Simulation summary

Crystal & Space group & System & Method & Remark & Net magnetic moment [μB per atom] \\
\hline
Na₆CdO₄ & P4₂/nmc, #137 & - & DFT (r2SCAN) & - & 0.00 \\
CrTiO3F & Cc & - & DFT-PBE & - & 0.00 \\
germanane (GeH) & P3̄m1, #164 & - & r2SCAN+rVV10 & - & 0.00 \\
KWSbO6 & P1 & - & DFT (r2SCAN) & - & 0.00 \\
ZnCrF₄ & P2₁/c, #14 & - & r2SCAN+U & the magnetic order is undecided & 0.67 \\
NaLiFe₂S₄ & P2₁, #4 & - & DFT (r2SCAN) & - & 0.00 \\
pyrite-type MgSe₂ & - & - & HSEsol & - & 0.00 \\
WTeSe & Pnma, #62 & - & DFT (r2SCAN) & - & 0.00 \\
ScFeRh & Imma, #74 & biaxially strained by -1.5% in the (001) plane & DFT-PBE & - & 0.66 \\
Zr3Ni16Ru4P6 & R3m & - & DFT (r2SCAN) & - & 0.00 \\
Sc3BN & I4mm & - & DFT (r2SCAN) & - & 0.00 \\
YSn₃Te₄ & Pm3̄m, #221 & - & DFT (r2SCAN) & - & 0.00 \\
V2CS & P63/mmc & - & DFT (r2SCAN) & the magnetic order is undecided & 0.00 \\
Tl₂SnS₃ & C2/m, #12 & - & r2SCAN+rVV10 & - & 0.00 \\
Hf₃GeO₈ & P2, #3 & - & DFT (r2SCAN) & - & 0.00 \\
Pb₂VO₂F₅ & P1̄, #2 & - & DFT (r2SCAN) & - & 0.00 \\